Calculated properties

Crystal & Space group & Case & Theory & Remark & Result \\
\hline
Bi$_2$GeTe$_4$ & No. 166 & conduction electrons & HSE06 + spin-orbit coupling & - & 900 K Seebeck coefficient when doped to 1e+18 carriers per cubic centimeter 53 μV/K; 900 K Seebeck coefficient when doped to 1e+19 carriers per cubic centimeter 4 μV/K; 900 K Seebeck coefficient when doped to 1e+20 carriers per cubic centimeter -131 μV/K \\
Sr$_5$P$_4$ & No. 64 & conduction electrons & HSE06 + spin-orbit coupling & - & 900 K Seebeck coefficient when doped to 1e+18 carriers per cubic centimeter -774 μV/K; 900 K Seebeck coefficient when doped to 1e+19 carriers per cubic centimeter -579 μV/K; 900 K Seebeck coefficient when doped to 1e+20 carriers per cubic centimeter -380 μV/K; 900 K Seebeck coefficient when doped to 1e+21 carriers per cubic centimeter -177 μV/K \\
Zn(NO$_3$)$_2$·2H$_2$O & No. 14 & p-type carriers & HSE06 + spin-orbit coupling & - & 900 K Seebeck coefficient when doped to 1e+18 carriers per cubic centimeter 781 μV/K; 900 K Seebeck coefficient when doped to 1e+19 carriers per cubic centimeter 582 μV/K; 900 K Seebeck coefficient when doped to 1e+20 carriers per cubic centimeter 384 μV/K; 900 K Seebeck coefficient when doped to 1e+21 carriers per cubic centimeter 189 μV/K \\
Ga$_2$TeS$_2$ & No. 109 & p-type carriers & r²SCAN + spin-orbit coupling & - & 900 K Seebeck coefficient when doped to 1e+18 carriers per cubic centimeter 791 μV/K; 900 K Seebeck coefficient when doped to 1e+19 carriers per cubic centimeter 592 μV/K; 900 K Seebeck coefficient when doped to 1e+20 carriers per cubic centimeter 395 μV/K; 900 K Seebeck coefficient when doped to 1e+21 carriers per cubic centimeter 201 μV/K \\
BaTiO$_3$ & No. 20 & conduction electrons & r²SCAN + spin-orbit coupling & - & 900 K Seebeck coefficient when doped to 1e+18 carriers per cubic centimeter -672 μV/K; 900 K Seebeck coefficient when doped to 1e+19 carriers per cubic centimeter -474 μV/K; 900 K Seebeck coefficient when doped to 1e+20 carriers per cubic centimeter -287 μV/K; 900 K Seebeck coefficient when doped to 1e+21 carriers per cubic centimeter -158 μV/K \\
ZnIn$_2$SnP$_4$ & No. 121 & p-type carriers & HSE06 + spin-orbit coupling & - & 900 K Seebeck coefficient when doped to 1e+18 carriers per cubic centimeter 677 μV/K; 900 K Seebeck coefficient when doped to 1e+19 carriers per cubic centimeter 479 μV/K; 900 K Seebeck coefficient when doped to 1e+20 carriers per cubic centimeter 286 μV/K; 900 K Seebeck coefficient when doped to 1e+21 carriers per cubic centimeter 118 μV/K \\
Ba$_6$OSe$_3$S$_2$ & No. 12 & conduction electrons & HSE06 + spin-orbit coupling & - & 900 K Seebeck coefficient when doped to 1e+18 carriers per cubic centimeter -639 μV/K; 900 K Seebeck coefficient when doped to 1e+19 carriers per cubic centimeter -442 μV/K; 900 K Seebeck coefficient when doped to 1e+20 carriers per cubic centimeter -250 μV/K; 900 K Seebeck coefficient when doped to 1e+21 carriers per cubic centimeter -89 μV/K \\
K$_3$AlO$_3$ & No. 12 & p-type carriers & HSE06 + spin-orbit coupling & The holes are so heavy that they may hop rather than move in bands, which the calculation assumes & 900 K Seebeck coefficient when doped to 1e+18 carriers per cubic centimeter 870 μV/K; 900 K Seebeck coefficient when doped to 1e+19 carriers per cubic centimeter 671 μV/K; 900 K Seebeck coefficient when doped to 1e+20 carriers per cubic centimeter 473 μV/K; 900 K Seebeck coefficient when doped to 1e+21 carriers per cubic centimeter 274 μV/K \\
Hf$_7$TiO$_{16}$ & No. 1 & conduction electrons & r²SCAN + spin-orbit coupling & The electrons are so heavy that they may hop rather than move in bands, which the calculation assumes & 900 K Seebeck coefficient when doped to 1e+18 carriers per cubic centimeter -830 μV/K; 900 K Seebeck coefficient when doped to 1e+19 carriers per cubic centimeter -632 μV/K; 900 K Seebeck coefficient when doped to 1e+20 carriers per cubic centimeter -433 μV/K; 900 K Seebeck coefficient when doped to 1e+21 carriers per cubic centimeter -231 μV/K \\
rock-salt AgBr & Fm-3m & electrons & HSE06 + spin-orbit coupling & - & 900 K Seebeck coefficient when doped to 1e+18 carriers per cubic centimeter -440 μV/K; 900 K Seebeck coefficient when doped to 1e+19 carriers per cubic centimeter -248 μV/K; 900 K Seebeck coefficient when doped to 1e+20 carriers per cubic centimeter -90 μV/K \\
3R-MoSeS & - & conduction electrons & HSE06 + spin-orbit coupling & - & 900 K Seebeck coefficient when doped to 1e+18 carriers per cubic centimeter -766 μV/K; 900 K Seebeck coefficient when doped to 1e+19 carriers per cubic centimeter -571 μV/K; 900 K Seebeck coefficient when doped to 1e+20 carriers per cubic centimeter -373 μV/K; 900 K Seebeck coefficient when doped to 1e+21 carriers per cubic centimeter -184 μV/K \\
Sr$_5$Ta$_4$O$_{15}$ & No. 164 & conduction electrons & r²SCAN + spin-orbit coupling & - & 900 K Seebeck coefficient when doped to 1e+18 carriers per cubic centimeter -713 μV/K; 900 K Seebeck coefficient when doped to 1e+19 carriers per cubic centimeter -516 μV/K; 900 K Seebeck coefficient when doped to 1e+20 carriers per cubic centimeter -322 μV/K; 900 K Seebeck coefficient when doped to 1e+21 carriers per cubic centimeter -156 μV/K \\
Ag2ZnSnS4 & I-42m & electrons & HSE06 + spin-orbit coupling & - & 900 K Seebeck coefficient when doped to 1e+18 carriers per cubic centimeter -430 μV/K; 900 K Seebeck coefficient when doped to 1e+19 carriers per cubic centimeter -239 μV/K; 900 K Seebeck coefficient when doped to 1e+20 carriers per cubic centimeter -93 μV/K \\
MgS & No. 186 & p-type carriers & HSE06 + spin-orbit coupling & - & 900 K Seebeck coefficient when doped to 1e+18 carriers per cubic centimeter 825 μV/K; 900 K Seebeck coefficient when doped to 1e+19 carriers per cubic centimeter 627 μV/K; 900 K Seebeck coefficient when doped to 1e+20 carriers per cubic centimeter 430 μV/K; 900 K Seebeck coefficient when doped to 1e+21 carriers per cubic centimeter 242 μV/K \\
Ga$_8$As$_7$P & No. 216 & conduction electrons & r²SCAN + spin-orbit coupling & - & 900 K Seebeck coefficient when doped to 1e+18 carriers per cubic centimeter -416 μV/K; 900 K Seebeck coefficient when doped to 1e+19 carriers per cubic centimeter -268 μV/K; 900 K Seebeck coefficient when doped to 1e+20 carriers per cubic centimeter -191 μV/K \\
SrCaAl$_2$Si$_2$N$_6$ & No. 1 & p-type carriers & HSE06 + spin-orbit coupling & - & 900 K Seebeck coefficient when doped to 1e+18 carriers per cubic centimeter 703 μV/K; 900 K Seebeck coefficient when doped to 1e+19 carriers per cubic centimeter 505 μV/K; 900 K Seebeck coefficient when doped to 1e+20 carriers per cubic centimeter 308 μV/K; 900 K Seebeck coefficient when doped to 1e+21 carriers per cubic centimeter 131 μV/K \\